Calculated properties

r²SCAN+U+rVV10 gives Fr2CrBr4 [I4/mmm] a Fermi-level DOS projected onto Cr 3d orbitals (per eV per Cr atom) of 0.46 and a Fermi-level DOS projected onto Br 4p orbitals (per eV per Br atom) of 0.047.
MACE-MPA-0 (machine-learned potential) gives SnB2ZrS3O3 [P1] a lowest ω_opt(Γ) (< 0 if imaginary) of 48.31 cm-1.
r²SCAN+U+rVV10 gives Cu(CO)(PF6) [P213] a calculated minimum vertical gap between the valence and conduction bands of 4.91 eV.
r2SCAN predicts that GaHf4S8 [F-43m] has a shortest Ga–S distance of 2.36 angstrom and a shortest Hf–S distance of 2.52 angstrom.